Simulation summary

Crystal  Symmetry  Case  Functional  Remark  ΔEf [eV atom⁻¹]
tetragonal BaAg₂GeSe₄  I-42m  -  PET-MAD-S 1.6 (machine-learned potential)  -  -0.85
orthorhombic Cu₃Ag₃Al₂  Pmm2  1 + 1 superlattice  rev-vdW-DF2  doubtful: it includes the strain energy of another functional's geometry  -0.06
monoclinic Mg₃SeS₂  Pm  -  DFT (PBEsol)  -  -1.34
rhombohedral AgIn₂  R-3m  -  RPA@r2SCAN  doubtful: it includes the strain energy of another functional's geometry  0.06
Ti2CuZn  P4/mmm  -  r2SCAN meta-GGA  -  -0.15
K3Y2HfS6  C2/m  -  r2SCAN meta-GGA  -  -2.00
triclinic Ag₂TaPO₆  P-1  -  SevenNet-l3i5 (machine-learned potential)  -  -1.81
PdAl2O4  C2/m  -  r2SCAN meta-GGA  -  -2.47
Nb2CoSi2  Immm  -  MACE-MPA-0 (machine-learned potential)  -  -0.68
monoclinic CaMgZn₁₁  C2/m  -  r2SCAN meta-GGA  -  -0.12
tetragonal MgPd₂Pt  P4/mmm  -  r2SCAN meta-GGA  -  -0.52
tetragonal ScCrRu₂C  P4/mmm  -  r2SCAN meta-GGA  -  -0.28